cubic HfVCo<sub>4</sub> (space group No. 216); r²SCAN; site moments (Hf): -0.14 μB; site moments (V): 1.61 μB; site moments (Co): 1.53 μB
orthorhombic Co<sub>5</sub>Rh (space group No. 65); r²SCAN; site moments (Rh): 0.87 μB